Calculations on Li4Ce3ZrSe8 (R-3m) with HSE06 yield a computed band gap of 0.2 eV.